{"formula": "BaMg5Bi4", "sg": "P-3m1", "case": "Cr_Mg defect, Wyckoff position 2d (1/3, 2/3, 0.2)", "xc": "r²SCAN+rVV10 with HSE06 band edges", "E(+/0) - E_VBM [eV]": 0.00, "E_CBM - E(+/0) [eV]": 0.59, "E(0/-) - E_VBM [eV]": 0.30, "E_CBM - E(0/-) [eV]": 0.29}
{"formula": "KV(HPO3)2", "sg": "Cmc21", "xc": "r²SCAN+U", "Vzz(K) [×10²¹ V/m²]": 0.24, "K quadrupolar asymmetry parameter ηQ": 0.60, "K quadrupolar coupling magnitude [MHz]": 0.344, "frequency of the uppermost K NQR line [MHz]": 0.182, "Vzz(V) [×10²¹ V/m²]": 7.00, "V quadrupolar asymmetry parameter ηQ": 0.96}
{"formula": "CaLa2BiN", "sg": "P4/mmm", "xc": "r²SCAN+rVV10", "Vzz(N) [×10²¹ V/m²]": 2.86, "N quadrupolar asymmetry parameter ηQ": 0.00, "N quadrupolar coupling magnitude [MHz]": 1.41, "frequency of the uppermost N NQR line [MHz]": 1.06}
{"formula": "Ba3ZnTaNbO9", "sg": "P3m1", "xc": "HSE", "volume [Å³ per atom]": 13.7}